Computed values

r2SCAN gives GeAsPo3 [P2_1/m, No. 11] a volume of the unit cell of 317.5 Å³ and a number of atoms in the cell of 10.
r²SCAN+rVV10 predicts that K2PdBi2 [Cmcm, No. 63] has a volume of the conventional unit cell (20 atoms) of 666.6 Å³ and a volume per atom of 33.33 Å³.
PET-OMat-S (machine-learned potential) gives Sc2In3B2N7 [I4mm, No. 107] a volume of the conventional unit cell (28 atoms) of 322.4 Å³ and a volume per atom of 11.51 Å³.
PBEsol predicts that Cu3Pt9Al4 [Amm2, No. 38] has a conventional cell volume (32 atoms) of 446.3 Å³.
r²SCAN+rVV10 gives Tl2NiF4 [I4/mmm, No. 139] a unit-cell volume (14 atoms) of 223.6 Å³ and a volume per atom of 15.97 Å³.
r2SCAN gives V2Os7C [P-6m2, No. 187] a cell volume of 259.2 Å³ and a number of atoms in the cell of 20.
r²SCAN+rVV10 gives Ba2Sr2BiSbTe [I212121] a unit-cell volume (28 atoms) of 1077 Å³.
PBEsol predicts that TiAlN2 [P4/mmm] has a conventional cell volume (Z = 1) of 35.73 Å³ and a volume per atom of 8.933 Å³.
r2SCAN gives rutile GeO2 [P4_2/mnm, No. 136] a unit cell volume (Z = 2) of 55.86 Å³.
r2SCAN gives K2NaTiF6 [Fm-3m, No. 225] a cell volume (Z = 4) of 583.2 Å³.
mBEEF predicts that CdZnS2 [I-42d, No. 122] has a conventional cell volume of 361.7 Å³ and a number of formula units Z of 4.
r²SCAN+rVV10 gives AuScSnTe3 [Cmcm, No. 63] a unit cell volume of 669.6 Å³, a number of atoms in the cell of 24 and a volume per atom of 27.90 Å³.
r2SCAN predicts that Laves phase RbBi2 has a unit cell volume (Z = 8) of 885.6 Å³.
r2SCAN predicts that Sc2FeZn3 [R-3m, No. 166] has a cell volume V (hexagonal axes) of 291.8 Å³, a number of atoms in the cell of 18 and a volume per atom of 16.21 Å³.
r2SCAN predicts that SrNdIO6 [P-31c, No. 163] has a cell volume V of 282.8 Å³ and a number of formula units Z of 2.
r²SCAN+U predicts that KDy2NiO5 [P2_1/c, No. 14] has a unit cell volume (18 atoms) of 231.3 Å³.
optB86b-vdW predicts that W2AlNi [Pmm2, No. 25] has a unit cell volume of 57.17 Å³ and a number of atoms in the cell of 4.
PET-MAD-S 1.6 (machine-learned potential) gives Mg2PtO4 [Imma, No. 74] a unit-cell volume (Z = 4) of 310.4 Å³.
PBE predicts that CdSb-type ZnSb has a unit cell volume of 403.5 Å³ and a number of formula units Z of 8.
HSEsol gives Sr2MgP2 [Cmc2_1, No. 36] a unit-cell volume (Z = 4) of 523.6 Å³.
rVV10 gives MgRuPtAl [F-43m, No. 216] a volume of the conventional unit cell (Z = 4) of 234.8 Å³ and a volume per atom of 14.67 Å³.
r2SCAN gives In2GaP2As [Imm2, No. 44] a unit cell volume of 296.3 Å³ and a number of formula units Z of 2.
HSE06 gives MoCo4Rh2Ga [P4/mmm, No. 123] a unit cell volume of 95.37 Å³ and a number of formula units Z of 1.
r2SCAN predicts that HfSnO4 [Cmmm, No. 65] has a unit cell volume of 147.6 Å³ and a number of atoms in the cell of 12.